Calculated properties

- N8 Sn3 Sr4 Zn2 (#164): DFT (r2SCAN) cell volume per atom 14.1 Å^3/atom